Simulation summary

Ti₅Rh₄Al [P4/mmm]
functional: HSE06
cell volume V: 148.4 Å³
number of formula units Z: 1

RbMgCrF6 [P312]
functional: HSE06
cell volume V (9 atoms): 146.6 Å³

MgLa₃Ru [Pm3̄m]
functional: WC
cell volume V (Z = 1): 165.2 Å³

Sb2OSe2 [C2/m]
functional: rVV10
cell volume V (20 atoms): 500.0 Å³
volume per atom: 25.00 Å³